Calculated properties

LaRh₂B₂N (space group I4/mmm)
functional: PET-OMAD-S (machine-learned potential)
E_form: -0.9 eV per atom

ZnGaON (space group Pca2₁)
functional: r2SCAN meta-GGA
elastic modulus c11: 282 GPa
elastic modulus c12: 128 GPa
elastic modulus c13: 101 GPa
elastic modulus c22: 275 GPa
elastic modulus c23: 102 GPa
elastic modulus c33: 311 GPa